[DFT (r2SCAN)] Mn4Ga11 in P-1: energy above the hull (EAH) = 73 meV per atom, atomisation energy per atom = 3.03 eV/atom, density of states at the Fermi level = 0.34 per eV per atom, band-structure Sommerfeld coefficient γ_band = 12.2 mJ/(mol K²), mass density = 7.10 g/cc
[DFT (r2SCAN)] Co3Al4 in R-3m: energy above the hull (EAH) = 99 meV per atom, atomisation energy per atom = 4.47 eV/atom, density of states at the Fermi level = 0.66 per eV per atom, band-structure Sommerfeld coefficient γ_band = 10.99 mJ/(mol K²), mass density = 5.32 g/cc
[DFT (r2SCAN)] ZrIrGe2 in Immm: energy above the hull (EAH) = 74 meV per atom, atomisation energy per atom = 5.80 eV/atom, density of states at the Fermi level = 0.32 per eV per atom, band-structure Sommerfeld coefficient γ_band = 3.04 mJ/(mol K²), mass density = 10.04 g/cc, E_form (SOC) = -0.645 eV/atom
[DFT (r2SCAN)] Pd6SiBi2 in Immm: energy above the hull (EAH) = 91 meV per atom, atomisation energy per atom = 4.09 eV/atom, density of states at the Fermi level = 0.33 per eV per atom, band-structure Sommerfeld coefficient γ_band = 7.11 mJ/(mol K²), mass density = 10.64 g/cc, E_form (SOC) = -0.298 eV/atom
[DFT (r2SCAN)] Ti2CoPt2CuAl2 in P-4m2: energy above the hull (EAH) = 0.0 meV per atom, atomisation energy per atom = 5.39 eV/atom, density of states at the Fermi level = 0.23 per eV per atom, band-structure Sommerfeld coefficient γ_band = 4.32 mJ/(mol K²), mass density = 9.73 g/cc, E_form (SOC) = -0.818 eV/atom
[r²SCAN+rVV10] CaBi2Cu2O4Se2 in I4/mmm: energy above the hull (EAH) = 53 meV per atom, atomisation energy per atom = 4.20 eV/atom, density of states at the Fermi level = 0.46 per eV per atom, band-structure Sommerfeld coefficient γ_band = 11.9 mJ/(mol K²), mass density = 7.07 g/cc, E_form (SOC) = -1.185 eV/atom
[DFT (r2SCAN)] Ni12In3Sb in P4/mmm: energy above the hull (EAH) = 57 meV per atom, atomisation energy per atom = 4.16 eV/atom, density of states at the Fermi level = 0.65 per eV per atom, band-structure Sommerfeld coefficient γ_band = 24.6 mJ/(mol K²), mass density = 9.64 g/cc, E_form (SOC) = -0.065 eV/atom
[DFT (r2SCAN)] Mg2CuZn2 in Pmmn: energy above the hull (EAH) = 96 meV per atom, atomisation energy per atom = 2.14 eV/atom, density of states at the Fermi level = 0.27 per eV per atom, band-structure Sommerfeld coefficient γ_band = 3.15 mJ/(mol K²), mass density = 5.03 g/cc
[DFT (r2SCAN)] Au7Zn in Fm-3m: energy above the hull (EAH) = 20 meV per atom, atomisation energy per atom = 3.23 eV/atom, density of states at the Fermi level = 0.30 per eV per atom, band-structure Sommerfeld coefficient γ_band = 5.76 mJ/(mol K²), mass density = 17.47 g/cc, E_form (SOC) = -0.059 eV/atom
[DFT (r2SCAN)] La2Pt4Ge3Si in P-4m2: energy above the hull (EAH) = 15 meV per atom, atomisation energy per atom = 5.76 eV/atom, density of states at the Fermi level = 0.52 per eV per atom, band-structure Sommerfeld coefficient γ_band = 12.2 mJ/(mol K²), mass density = 11.29 g/cc, E_form (SOC) = -1.051 eV/atom
[DFT (r2SCAN)] Ce2PdIn8 in P4/mmm: energy above the hull (EAH) = 0.0 meV per atom, atomisation energy per atom = 3.40 eV/atom, density of states at the Fermi level = 0.49 per eV per atom, band-structure Sommerfeld coefficient γ_band = 12.8 mJ/(mol K²), mass density = 7.95 g/cc [experimental value: Sommerfeld coefficient 1496 mJ/(mol K²) (Ho2CoGa8 type, approximate, heavy-fermion state at low temperature)]
[DFT (r2SCAN)] Rh2Te3 in R-3c: energy above the hull (EAH) = 11 meV per atom, atomisation energy per atom = 3.97 eV/atom, density of states at the Fermi level = 0.30 per eV per atom, band-structure Sommerfeld coefficient γ_band = 3.55 mJ/(mol K²), mass density = 8.43 g/cc, E_form (SOC) = -0.422 eV/atom
[DFT (r2SCAN)] MoRuP in P-62m: energy above the hull (EAH) = 43 meV per atom, atomisation energy per atom = 5.62 eV/atom, density of states at the Fermi level = 0.63 per eV per atom, band-structure Sommerfeld coefficient γ_band = 4.44 mJ/(mol K²), mass density = 9.32 g/cc
[DFT (r2SCAN)] MnRuRhAl in F-43m: energy above the hull (EAH) = 8 meV per atom, atomisation energy per atom = 5.30 eV/atom, density of states at the Fermi level = 0.47 per eV per atom, band-structure Sommerfeld coefficient γ_band = 4.44 mJ/(mol K²), mass density = 8.87 g/cc
[DFT (r2SCAN)] MgZrCr in P4/nmm: energy above the hull (EAH) = 76 meV per atom, atomisation energy per atom = 3.57 eV/atom, density of states at the Fermi level = 0.54 per eV per atom, band-structure Sommerfeld coefficient γ_band = 3.84 mJ/(mol K²), mass density = 4.71 g/cc
[DFT (r2SCAN)] La2Pt4GaAs3 in P-4m2: energy above the hull (EAH) = 88 meV per atom, atomisation energy per atom = 5.25 eV/atom, density of states at the Fermi level = 0.37 per eV per atom, band-structure Sommerfeld coefficient γ_band = 8.8 mJ/(mol K²), mass density = 11.46 g/cc, E_form (SOC) = -1.024 eV/atom